Computed values

PBEsol+DMFT predicts that a (110) slab of Fe-Ir-Al compound Fe2IrAl3 (P4/mmm) (film thickness 8.2 Å) has an electronic heat capacity coefficient γ of 76.44 mJ/(mol K²).
PBEsol+DMFT gives the iron boride Fe2B (I4/mcm) (-1.2% biaxial strain parallel to (001)) an electronic heat capacity coefficient γ of 29.958 mJ/(mol K²). In the lab, unstrained Fe2B (I4/mcm) shows a Sommerfeld coefficient of 10.641 mJ/(mol K²).
PBEsol+DMFT predicts that B2 TiRu (Pm-3m) has an electronic heat capacity coefficient γ of 1.286 mJ/(mol K²).
PBEsol+DMFT gives TiIr2In (P4/mmm) an electronic heat capacity coefficient γ of 4.908 mJ/(mol K²).
PBEsol+DMFT predicts that a (010) slab of zirconium titanium nitride Zr2TiN (Immm) (film thickness 6.1 Å) has an electronic heat capacity coefficient γ of 7.876 mJ/(mol K²).
PBEsol+DMFT gives the titanium nitride TiN (P-62m) an electronic heat capacity coefficient γ of 5.548 mJ/(mol K²). In experiments on TiN (Fm-3m), the Sommerfeld coefficient is 2.5 mJ/(mol K²) (low-temperature specific heat).
PBEsol+DMFT gives infinite-layer NiYO2 an electronic heat capacity coefficient γ of 23.648 mJ/(mol K²).
PBEsol+DMFT predicts that a (10-10) slab of hafnium nickel selenide Hf6NiSe2 (P-62m) (film thickness 12.7 Å) has an electronic heat capacity coefficient γ of 20.439 mJ/(mol K²).
PBEsol+DMFT predicts that the La-Ru-Pt compound La2Ru3Pt (R-3m) has an electronic heat capacity coefficient γ of 10.812 mJ/(mol K²).
PBEsol+DMFT gives Mn4VFeTi2N2 (I4/mmm) an electronic heat capacity coefficient γ of 60.27 mJ/(mol K²).
PBEsol+DMFT gives the scandium vanadium antimonide ScVSb (I4/mmm) an electronic heat capacity coefficient γ of 8.865 mJ/(mol K²).
PBEsol+DMFT gives the Fe-Al compound FeAl (Imma) (+2% biaxial strain parallel to (001)) an electronic heat capacity coefficient γ of 32.72 mJ/(mol K²).
PBEsol+DMFT predicts that the Cr-Rh-Ni compound CrRhNi6 (P4/mmm) has an electronic heat capacity coefficient γ of 80.08 mJ/(mol K²).
PBEsol+DMFT predicts that Co2RuSi2 (R3m) (on the lattice of Co2NiSi2) has an electronic heat capacity coefficient γ of 18.705 mJ/(mol K²).
PBEsol+DMFT predicts that Nb3Fe2Ni (I4/mmm) has an electronic heat capacity coefficient γ of 43.344 mJ/(mol K²).
PBEsol+DMFT predicts that Ti2ZrMoC4 (R3m) has an electronic heat capacity coefficient γ of 5.064 mJ/(mol K²).